DFT results

monoclinic Cm(CN2)Cl (No. 11) by r2SCAN -> electron effective mass m* 15.00 mₑ
Ba4OCl6 (P63mc) by r2SCAN+rVV10 -> electron effective mass m* 0.57 mₑ